Calculated properties

Formula; Space group; System; Theory; Remark; Result
Au5Zn; P4/mmm; -; r²SCAN; -; "average net Bader charge per Au atom -0.13 e; average net Bader charge per Zn atom 0.65 e"
alpha-platinum(IV) oxide; P6₃mc; -; r²SCAN+rVV10 and r²SCAN; signs depend on the cell's orientation; "d15 5.1 pC/N; d31 0.1 pC/N; d33 -0.8 pC/N"
tetragonal AlNi₇Ge₂; I4/mmm; -; r²SCAN; -; product of resistivity and electron mean free path along the least favourable axis 18.6 ×10⁻¹⁶ Ω m²
tetragonal ReCs₂OCl₅; I4mm; -; r²SCAN with spin–orbit coupling; -; r2SCAN-calculated gap including spin-orbit effects 0.92 eV
rhombohedral In₈P₃As₅; R3m; V_P× (site 1 of 3), 48-atom host supercell; AM05; doubtful; "net magnetic moment of the simulation cell (spin only) 0.455 Bohr magnetons; largest on-site spin moment 0.076 Bohr magnetons"
hexagonal Al₃MnNi₂Y₃; P6̄2m; (0001) plane strained biaxially by -2.25%, remaining dimensions unchanged; MS-B86bl; -; net magnetization 0.4 μB per atom
MoMn8Ru3; P3m1; -; r²SCAN; -; "elastic modulus c11 273 GPa; elastic modulus c12 59.5 GPa; elastic modulus c13 60.9 GPa; elastic modulus c33 302 GPa; elastic modulus c44 83.2 GPa; elastic modulus c14 2.3 GPa"
cubic W₃Nb; Fm3̄m; -; r²SCAN; -; "rms Fermi velocity 8.28 10⁵ m/s; Drude plasma frequency for E ∥ a 6.99 eV; ω_p (E ∥ b) 6.99 eV; plasma frequency along the c axis 6.99 eV"
tetragonal lithium perrhenate; I4₁cd; -; MACE-MPA-0+D3(BJ) (machine-learned potential); without LO-TO splitting; highest phonon wavenumber at q = 0 (without LO–TO splitting) 996 cm⁻¹
ZnGeN2; I-42d; at 600 K; r²SCAN; -; "frequency at which the normalised accumulated lattice thermal conductivity reaches 50% 81 cm⁻¹; frequency at which the normalised accumulated lattice thermal conductivity reaches 90% 185 cm⁻¹"
Hf4TaRu5; P4/mmm; -; r²SCAN; -; "average net Bader charge per Hf atom 1.57 e; average net Bader charge per Ta atom 1.22 e; average net Bader charge per Ru atom -1.50 e"
tetragonal SnRuSc; P4/nmm; -; r²SCAN; -; "average net Bader charge per Sc atom 1.54 e; average net Bader charge per Ru atom -1.10 e; average net Bader charge per Sn atom -0.44 e"
ScAgCr2O8; I-4m2; -; MACE-MPA-0 (machine-learned potential); -; V/N 13 Å3/atom
SrLiAs; P63/mmc; -; PBEsol+D3(BJ); -; lowest zone-center optical phonon frequency (negative if imaginary) 91.37 cm⁻¹
monoclinic C₄H₇N₃O₂S; P2/c; -; r²SCAN+rVV10; -; "number of electrons in occupied 2p states per C atom 2.3; barycentre of the filled part of the C 2p band referenced to the valence band edge E_v -6.02 eV; number of electrons in occupied 1s states per H atom 0.5; barycentre of the filled part of the H 1s band referenced to the valence band edge E_v -7.79 eV; number of electrons in occupied 2p states per O atom 4.7; barycentre of the filled part of the O 2p band referenced to the valence band edge E_v -3.60 eV"
tetragonal GaFeN₂; I4̄2d; -; r²SCAN+rVV10; -; "crystallographic density D_x 5.67 g cm⁻³; energy above the convex hull of competing phases 62 meV atom⁻¹; E_coh per atom 4.78 eV per atom"